When a BeSe (110) [F4̄3m]/GdAlO₃ (001) [Pnma] junction, fit 2 is calculated with r2SCAN+rVV10 with HSE06 band edges (remark: 4f levels left out), the valence band offset of BeSe with respect to GdAlO₃ is 2.95 eV and the conduction band offset of BeSe with respect to GdAlO₃ is -0.554 eV.
When VSe (vanadium monoselenide) [No. 194] is calculated with MN12-SX (remark: not the ground state), the net magnetization is 1.50 μ_B/atom.
We ran HSE06 on KMgInBr₆ (potassium magnesium indium bromide) [No. 163] and found that its calculated Eg is 4.11 eV.
When MnCuZnP₂ (manganese copper zinc phosphide) [No. 6] is calculated with r2SCAN+rVV10, the maximum magnetic moment on an individual atom is 2.88 μ_B, the Js is 0.00 T, the absolute spin polarisation at the Fermi level is 0.00 % and the magnetic energy difference ΔE = E_other − EFM (lowest-energy other order) is -33 meV per magnetic atom.
We ran r2SCAN on ordered RuNi₃Si₁.₅Ge₀.₅ [No. 6] and found that its length of lattice vector a is 5.576 Å, its b is 3.613 Å, its unit cell dimension c is 6.955 Å, its ρ_calc is 8.429 g/cm³, its mean nearest-neighbour (NN) spacing is 2.299 Å and its conventional unit-cell parameter β is 90.10 °.
We ran r2SCAN shifted to the HSE06 gap on Gd₃SbO₃ [No. 12] and found that its calculated blueshift of the absorption onset from the bandgap is 0.11 eV, its photon energy hν at the 10 per micron onset of direct absorption is 1.44 eV, its α_direct at λ = 589 nm is 7.4 per μm and its ideal solar cell efficiency η (thickness L = 0.5 μm, direct absorption) is 29.9 %.
We ran r2SCAN on Sc₂Mo₃Si₄ (scandium molybdenum silicide) [No. 62] and found that its EFG Vzz (Sc) is -1.04 ×10²¹ V/m², its EFG asymmetry parameter η at the Sc site is 0.84, its magnitude of CQ(Sc) is 5.51 MHz and its highest pure quadrupole resonance frequency of scandium is 1.09 MHz.
We ran r2SCAN on ZnCO₃ (zinc carbonate) [No. 62] and found that its one-dimensional r.m.s. amplitude of vibration of zinc atoms at 298 K is 0.088 Å, its one-dimensional r.m.s. amplitude of vibration of carbon atoms at 298 K is 0.077 Å and its one-dimensional r.m.s. amplitude of vibration of oxygen atoms at 298 K is 0.092 Å.
When CaAg₂RuF₈ (calcium silver ruthenium fluoride) [No. 10] is calculated with r2SCAN, the elastic stiffness constant C11 is 28.7 GPa, the elastic stiffness constant C12 is 37.3 GPa, the elastic stiffness constant C13 is 21.5 GPa, the elastic stiffness constant C22 is 97.9 GPa, the elastic stiffness constant C23 is 39.3 GPa and the elastic stiffness constant C33 is 72.0 GPa.
We ran r2SCAN+U on Rb₂LiPuF₆ (rubidium lithium plutonium fluoride) [No. 225] and found that its magnitude of CQ(Li) is 0.024 MHz, its highest pure quadrupole resonance frequency of lithium is 0.012 MHz, its EFG Vzz (F) is 1.73 ×10²¹ V/m² and its EFG asymmetry parameter η at the F site is 0.07.
When LaMg₄In₁₅ intermetallic [No. 123] is calculated with r2SCAN, the elastic stiffness constant C11 is 63.3 GPa, the elastic stiffness constant C12 is 39.9 GPa, the elastic stiffness constant C13 is 38.4 GPa, the elastic stiffness constant C33 is 63.2 GPa, the elastic stiffness constant C44 is 8.7 GPa and the elastic stiffness constant C66 is 16.0 GPa.
We ran r2SCAN and r2SCAN+rVV10 on C10H10O6 [P-1] and found that its low-frequency dielectric constant is 3.4.